First-principles data

Crystal	Symmetry	Method	Result
Sn5Cu3O8	P4mm	rVV10	conventional cell volume 267.8 Å³; number of formula units Z 1
Fe2OSe	P4/mmm	r2SCAN+rVV10	unit-cell volume 56.76 Å³; number of atoms in the cell 4
AsSe₄Tl₃	I4̄3m	optB86b-vdW	unit-cell volume (Z = 2) 474.7 Å³
Li5GaAs2S	I-4m2	r2SCAN+rVV10	unit cell volume 302.2 Å³; number of atoms in the cell 18
ClI₃U	C2/m	r2SCAN+rVV10	cell volume (20 atoms) 766.8 Å³; volume per atom 38.34 Å³
Ag₂AlCa₂	Immm	HISS	volume of the unit cell (Z = 2) 247.4 Å³
Mg₅Pd₄Pt	P4/mmm	r2SCAN meta-GGA	volume of the conventional unit cell 155.8 Å³; number of atoms in the cell 10; volume per atom 15.58 Å³
NbP₂Ta	Pmm2	DFT-LDA	unit cell volume 61.69 Å³; number of formula units Z 1; volume per atom 15.42 Å³
HfPtS2Se2	Imm2	DFT (PBEsol)	conventional cell volume 511.7 Å³; number of atoms in the cell 24
L12 Pt3In	Pm-3m	optB88-vdW	unit cell volume (Z = 1) 67.34 Å³
MgO₆V₂	C2/c	r2SCAN meta-GGA	unit cell volume (Z = 4) 485.6 Å³
AlPO4	P21	HSE06 hybrid DFT	conventional cell volume (12 atoms) 191.8 Å³
CuAl2-type NiTa₂	-	DFT (PBEsol)	volume of the conventional unit cell 182.6 Å³; number of formula units Z 4
Al₄CuGe₂Y	R3̄m	BEEF-vdW	conventional cell volume (hexagonal axes, 24 atoms) 460.2 Å³
Al2TeS	R3m	DFT-LDA	volume of the unit cell (hexagonal axes) 246.0 Å³; number of formula units Z 3; volume per atom 20.50 Å³
LaPt	P63/mmc	HISS	unit-cell volume 106.8 Å³; number of formula units Z 2